Simulation summary

With r2SCAN + spin-orbit coupling, we obtain for Th3Co3Sb4 [I-43d, cubic] a spin magnetization μ₀M of 0.16 T.
Calculations on Fe5Ge2 [C2/m, monoclinic] with r2SCAN + spin-orbit coupling yield a spin magnetization μ₀M of 1.75 T.